Computed values

* ZnAlSbTe [Pmm2]: r2SCAN+rVV10 unit cell volume 114.8 Å³, number of formula units Z 1
* rhombohedral Cl2FrK [R-3m, #166]: PET-MAD-S 1.6+D3(BJ) (machine-learned potential) unit cell volume (hexagonal axes) 447.3 Å³, number of formula units Z 3